DFT results

Rh4RuV4 [#139] by r2SCAN meta-GGA (remark: metallic, and in good metals electrons carry most of the heat) => Pugh's ductility index (B/G) 4.03, longitudinal speed of sound 5.61 km s⁻¹, speed of sound (transverse waves) 2.42 km s⁻¹, average sound speed v_avg 2.74 km s⁻¹, ΘD 341 K, minimum lattice contribution to the thermal conductivity 1.0 W/m·K
LaK2SbTe4 [#10] by r2SCAN+rVV10 => atomic volume 36.9 Å3/atom
MgSnP2O8 [C2/m], -0.5% biaxial strain in the (010) plane by HSE06 hybrid DFT => computed minimum direct band gap 5.014 eV
Mn6SrO12 [#12] by r2SCAN+U => hole mass along the b-axis 1.3 mₑ, effective mass of holes at 3° to the ab-plane normal 47 mₑ